DFT results

formula, symmetry, theory, remark, result
hexagonal tungsten monophosphide, P-6m2, PET-OMAD-S (machine-learned potential), -, unit cell volume (2 atoms) 28.49 Å³; volume per atom 14.24 Å³
monoclinic ordered Cs0.2K0.6Na0.2H, Cm, LDA, -, volume of the conventional unit cell 405.9 Å³; number of atoms in the cell 20
rock-salt SrTe, Fm-3m, TPSS, -, unit-cell volume (8 atoms) 303.0 Å³
rhombohedral Al2C3N6, R-3c, r²SCAN, -, "volume of the unit cell (hexagonal axes, Z = 6) 702.4 Å³"
cubic GdNiSn, F-43m, r²SCAN, -, cell volume (12 atoms) 265.8 Å³; volume per atom 22.15 Å³
Ti4IrAu, P4/mmm, TM, -, unit cell volume 96.21 Å³; number of atoms in the cell 6; volume per atom 16.03 Å³
orthorhombic NiZnAs2Te2, Pmn21, PET-OMat-S (machine-learned potential), doubtful: it relaxed to a cell whose proportions differ from the given one's by over 8%, cell volume V 313.4 Å³; number of atoms in the cell 12
tetragonal BeCu2GeSe4, I-42m, PET-OMAD-S (machine-learned potential), -, unit cell volume (16 atoms) 319.0 Å³; volume per atom 19.94 Å³